With DFT (r2SCAN), we obtain for K₄Ca₄AsP₃ (space group No. 25) a cell volume V (12 atoms) of 382.8 Å³.
With hybrid DFT (HSE06), we obtain for MoPtAl2 (space group P4/mmm) a cell volume V (4 atoms) of 58.33 Å³ and a volume per atom of 14.58 Å³.
With PET-OMat-S (machine-learned potential), we obtain for Co₃IrSb₄TeSe₃ (space group No. 146) a cell volume V (hexagonal axes, 36 atoms) of 698.2 Å³ and a volume per atom of 19.40 Å³.
With DFT-PBEsol, we obtain for ordered Mg₀.₂₅Zn₀.₇₅O (space group No. 6) a cell volume V (16 atoms) of 189.5 Å³ and a volume per atom of 11.84 Å³.
Calculations on K₂Y₂ZrSe₆ (space group No. 12) with r²SCAN+rVV10 yield a cell volume V of 653.4 Å³ and a number of formula units Z of 2.
With DFT-PBEsol, we obtain for L10 FeNi (space group No. 123) a cell volume V of 21.51 Å³ and a number of atoms in the cell of 2.
With DFT (r2SCAN), we obtain for NiCu (space group P-6m2) a cell volume V of 21.74 Å³, a number of atoms in the cell of 2 and a volume per atom of 10.87 Å³.
With DFT-PBEsol, we obtain for MnPtO₃ (space group No. 148) a cell volume V (hexagonal axes, Z = 6) of 333.1 Å³.
With SevenNet-0 (machine-learned potential), we obtain for B11 TiCu a cell volume V of 57.53 Å³ and a number of formula units Z of 2.
Calculations on Mo₄Fe (space group No. 87) with DFT (r2SCAN) yield a cell volume V (Z = 2) of 150.4 Å³.
With rVV10, we obtain for ZrW₃S₇Se (space group No. 156) a cell volume V (Z = 1) of 238.1 Å³ and a volume per atom of 19.84 Å³.
With r²SCAN+U, we obtain for MgMn4O8 (space group R-3m) a cell volume V (hexagonal axes) of 446.5 Å³ and a number of formula units Z of 3.
With DFT-PBEsol, we obtain for Li₆AgZn (space group No. 166) a cell volume V (hexagonal axes) of 386.0 Å³ and a number of atoms in the cell of 24.
With DFT (r2SCAN), we obtain for Ba₄Zn₂PNAs₂ (space group No. 6) a cell volume V of 288.7 Å³, a number of formula units Z of 1 and a volume per atom of 28.87 Å³.
Calculations on Hf₃Ta₃Ir₁₀ (space group No. 10) with DFT (r2SCAN) yield a cell volume V (16 atoms) of 255.1 Å³.
Calculations on KNbTeO6 (space group P41) with DFT (r2SCAN) yield a cell volume V of 546.5 Å³, a number of atoms in the cell of 36 and a volume per atom of 15.18 Å³.